Calculated properties

According to HSE06, Co3Mn3S8 in R-3m has a calculated Eg (one spin channel) of 1.75 eV.
At the HSE06 level, Ag2Mg2F7 in Fd-3m shows a calculated Eg (one spin channel) of 5.53 eV.
At the HSE06 level, trigonal Rb₃LiMn₂Cl₉ in P-3m1, No. 164 shows a calculated Eg (one spin channel) of 5.13 eV.
At the HSE06 level, monoclinic Ca₃LaMn₄O₁₂ in Pm, No. 6 shows a calculated Eg (one spin channel) of 3.89 eV.